Within PBEsol+DMFT, hexagonal NiZr₂P₂(112̄0) [P6₃/mmc, No. 194] (3.7 Å film) is found to have an electronic specific-heat coefficient γ of 8.750 mJ/(mol K²). trigonal Ga₂PdRh₃ [P3̄m1, No. 164] was studied in PBEsol+DMFT, where its electronic specific-heat coefficient γ equals 11.214 mJ/(mol K²). hexagonal Mn₁₂Ti₂P₇ [P6̄, No. 174] was studied in r²SCAN, where its energy above hull (E_hull) equals 44 meV per atom, its energy of cohesion equals 4.07 eV/atom, its DOS at EF equals 0.58 per eV per atom, its bare electronic specific heat coefficient γ equals 28.6 mJ/(mol K²) and its mass density equals 6.14 g/cm³. a-O₆₃.₆₄Zr₁₈.₁₈Al₁₈.₁₈ was studied in r2SCAN+rVV10 (remark: a learned potential made the glass), where its vibrational entropy at 300 K equals 1.92 k_B per atom and its ZPE equals 78.9 meV per atom.